Computed values

La4As3O4 [Amm2] was studied in DFT-r2SCAN, where its visible light transmittance of a 10 nm film equals 72 %, its hyperbolic spectral bandwidth Δ(ħω) equals 0.72 eV and its absorptive part ε2 of the interband dielectric function averaged from 800 to 2500 nm equals 2.4.

Within r2SCAN+rVV10, TlCa3I8 [R-3m] is found to have a visible light transmittance of a 10 nm film of 90 %, a hyperbolic spectral bandwidth Δ(ħω) of 0.08 eV and an absorptive part ε2 of the interband dielectric function averaged from 800 to 2500 nm of 0.41.